First-principles data

Within r2SCAN, Cu6BaTe6S in No. 3 is found to have a mean Bader basin volume V_Bader of Ba of 27.1 Å³, a mean Bader basin volume V_Bader of Cu of 14.5 Å³, a mean Bader basin volume V_Bader of Te of 33.2 Å³ and a mean Bader basin volume V_Bader of S of 20.1 Å³.
CuTlNaCl6 in No. 5 was studied in r2SCAN+U+rVV10, where its mean Bader basin volume V_Bader of Na equals 9.5 Å³, its mean Bader basin volume V_Bader of Tl equals 17.7 Å³, its mean Bader basin volume V_Bader of Cu equals 10.6 Å³ and its mean Bader basin volume V_Bader of Cl equals 29.9 Å³.
Within r2SCAN, Pd4ScSb in No. 12 is found to have a mean Bader basin volume V_Bader of Sc of 10.1 Å³, a mean Bader basin volume V_Bader of Pd of 17.6 Å³ and a mean Bader basin volume V_Bader of Sb of 18.6 Å³.
Within r2SCAN, La2CuN in Cmcm is found to have a mean Bader basin volume V_Bader of La of 23.1 Å³, a mean Bader basin volume V_Bader of Cu of 23.9 Å³ and a mean Bader basin volume V_Bader of N of 15.6 Å³.
Within r2SCAN, Ga5Au in No. 12 is found to have a mean Bader basin volume V_Bader of Au of 22.3 Å³ and a mean Bader basin volume V_Bader of Ga of 17.4 Å³.
Within r2SCAN+rVV10, CuBaTe2Se4 in No. 121 is found to have a mean Bader basin volume V_Bader of Ba of 27.0 Å³, a mean Bader basin volume V_Bader of Cu of 14.7 Å³, a mean Bader basin volume V_Bader of Te of 29.9 Å³ and a mean Bader basin volume V_Bader of Se of 29.1 Å³.
Within r2SCAN, CoCa2Ge2 in No. 12 is found to have a mean Bader basin volume V_Bader of Ca of 14.4 Å³, a mean Bader basin volume V_Bader of Co of 17.7 Å³ and a mean Bader basin volume V_Bader of Ge of 29.1 Å³.
C15H12BrN3O in No. 2 was studied in r2SCAN+rVV10, where its mean Bader basin volume V_Bader of C equals 9.9 Å³, its mean Bader basin volume V_Bader of H equals 6.1 Å³, its mean Bader basin volume V_Bader of O equals 17.3 Å³, its mean Bader basin volume V_Bader of N equals 12.7 Å³ and its mean Bader basin volume V_Bader of Br equals 33.7 Å³.
Within r2SCAN, Al7Ag5 in No. 38 is found to have a mean Bader basin volume V_Bader of Ag of 20.4 Å³ and a mean Bader basin volume V_Bader of Al of 13.6 Å³.
C6H18Cl4P2Re in P21/c was studied in r2SCAN+rVV10, where its mean Bader basin volume V_Bader of Re equals 14.3 Å³, its mean Bader basin volume V_Bader of C equals 12.6 Å³, its mean Bader basin volume V_Bader of P equals 10.4 Å³, its mean Bader basin volume V_Bader of H equals 6.6 Å³ and its mean Bader basin volume V_Bader of Cl equals 30.6 Å³.
SnHf4C2S in No. 187 was studied in r2SCAN, where its mean Bader basin volume V_Bader of Hf equals 13.0 Å³, its mean Bader basin volume V_Bader of Sn equals 27.8 Å³, its mean Bader basin volume V_Bader of C equals 14.3 Å³ and its mean Bader basin volume V_Bader of S equals 20.2 Å³.
Within r2SCAN, Rh3ScO6 in No. 65 is found to have a mean Bader basin volume V_Bader of Sc of 8.7 Å³, a mean Bader basin volume V_Bader of Rh of 13.0 Å³ and a mean Bader basin volume V_Bader of O of 10.5 Å³.
Within r2SCAN, In3AuSc6 in No. 11 is found to have a mean Bader basin volume V_Bader of Sc of 13.8 Å³, a mean Bader basin volume V_Bader of Au of 36.4 Å³ and a mean Bader basin volume V_Bader of In of 34.6 Å³.
Within r2SCAN+U+rVV10, TlCrBrCl2 in P4/mmm is found to have a mean Bader basin volume V_Bader of Tl of 30.6 Å³, a mean Bader basin volume V_Bader of Cr of 11.1 Å³, a mean Bader basin volume V_Bader of Br of 31.0 Å³ and a mean Bader basin volume V_Bader of Cl of 26.9 Å³.
In5Au3Sr2 in No. 36 was studied in r2SCAN, where its mean Bader basin volume V_Bader of Sr equals 19.1 Å³, its mean Bader basin volume V_Bader of Au equals 28.8 Å³ and its mean Bader basin volume V_Bader of In equals 24.1 Å³.
Within r2SCAN, Mg16WAl12 in R3m is found to have a mean Bader basin volume V_Bader of Mg of 7.8 Å³, a mean Bader basin volume V_Bader of W of 37.4 Å³ and a mean Bader basin volume V_Bader of Al of 33.0 Å³.
Cu2Y3Ge4 in No. 12 was studied in r2SCAN, where its mean Bader basin volume V_Bader of Y equals 16.0 Å³, its mean Bader basin volume V_Bader of Cu equals 17.3 Å³ and its mean Bader basin volume V_Bader of Ge equals 23.6 Å³.
Within r2SCAN+rVV10, Ba3As4 in No. 43 is found to have a mean Bader basin volume V_Bader of Ba of 29.0 Å³ and a mean Bader basin volume V_Bader of As of 35.5 Å³.
Within r2SCAN, NdAlO3 in R-3c is found to have a mean Bader basin volume V_Bader of Nd of 15.1 Å³, a mean Bader basin volume V_Bader of Al of 3.1 Å³ and a mean Bader basin volume V_Bader of O of 11.6 Å³.
C14H8Mn2N2O10 in P21/c was studied in r2SCAN+rVV10, where its mean Bader basin volume V_Bader of N equals 13.1 Å³, its mean Bader basin volume V_Bader of H equals 4.0 Å³, its mean Bader basin volume V_Bader of Mn equals 10.1 Å³, its mean Bader basin volume V_Bader of C equals 8.6 Å³ and its mean Bader basin volume V_Bader of O equals 15.7 Å³.
LiLaC2N4 in No. 11 was studied in r2SCAN, where its mean Bader basin volume V_Bader of Li equals 3.3 Å³, its mean Bader basin volume V_Bader of La equals 18.9 Å³, its mean Bader basin volume V_Bader of C equals 6.6 Å³ and its mean Bader basin volume V_Bader of N equals 16.7 Å³.
CuPt4Pd in No. 123 was studied in r2SCAN, where its mean Bader basin volume V_Bader of Pd equals 13.8 Å³, its mean Bader basin volume V_Bader of Pt equals 15.9 Å³ and its mean Bader basin volume V_Bader of Cu equals 10.1 Å³.
Within r2SCAN+rVV10, CaMnC in P4/nmm is found to have a mean Bader basin volume V_Bader of Ca of 18.8 Å³, a mean Bader basin volume V_Bader of Mn of 9.6 Å³ and a mean Bader basin volume V_Bader of C of 16.4 Å³.
Within r2SCAN+U, Mn2CrTi3(PO4)6 in R3 is found to have a mean Bader basin volume V_Bader of Mn of 11.6 Å³, a mean Bader basin volume V_Bader of Cr of 7.7 Å³, a mean Bader basin volume V_Bader of Ti of 7.2 Å³, a mean Bader basin volume V_Bader of P of 2.8 Å³ and a mean Bader basin volume V_Bader of O of 15.4 Å³.
SmPtP in P-6m2 was studied in r2SCAN, where its mean Bader basin volume V_Bader of Sm equals 17.3 Å³, its mean Bader basin volume V_Bader of Pt equals 23.0 Å³ and its mean Bader basin volume V_Bader of P equals 19.1 Å³.
InAuCa in No. 189 was studied in r2SCAN, where its mean Bader basin volume V_Bader of Ca equals 14.1 Å³, its mean Bader basin volume V_Bader of Au equals 31.4 Å³ and its mean Bader basin volume V_Bader of In equals 25.7 Å³.
Within r2SCAN, GaRh2 in No. 194 is found to have a mean Bader basin volume V_Bader of Rh of 15.3 Å³ and a mean Bader basin volume V_Bader of Ga of 10.9 Å³.
AgAu2Ge in No. 123 was studied in r2SCAN, where its mean Bader basin volume V_Bader of Au equals 19.8 Å³, its mean Bader basin volume V_Bader of Ag equals 15.9 Å³ and its mean Bader basin volume V_Bader of Ge equals 15.5 Å³.
Within r2SCAN+rVV10, ScKGe2Cl8 in No. 2 is found to have a mean Bader basin volume V_Bader of K of 21.2 Å³, a mean Bader basin volume V_Bader of Sc of 9.7 Å³, a mean Bader basin volume V_Bader of Ge of 20.6 Å³ and a mean Bader basin volume V_Bader of Cl of 30.8 Å³.
monohydrocalcite (CaCO3·H2O) was studied in r2SCAN+rVV10, where its mean Bader basin volume V_Bader of Ca equals 11.5 Å³, its mean Bader basin volume V_Bader of H equals 1.7 Å³, its mean Bader basin volume V_Bader of C equals 2.8 Å³ and its mean Bader basin volume V_Bader of O equals 15.1 Å³.
Within r2SCAN, Tm4Te4O26S4 in No. 2 is found to have a mean Bader basin volume V_Bader of Tm of 12.3 Å³, a mean Bader basin volume V_Bader of Te of 19.6 Å³, a mean Bader basin volume V_Bader of S of 3.3 Å³ and a mean Bader basin volume V_Bader of O of 15.9 Å³.
Within r2SCAN+rVV10, AgK5O2Se in No. 123 is found to have a mean Bader basin volume V_Bader of K of 22.0 Å³, a mean Bader basin volume V_Bader of Ag of 38.6 Å³, a mean Bader basin volume V_Bader of O of 17.1 Å³ and a mean Bader basin volume V_Bader of Se of 50.9 Å³.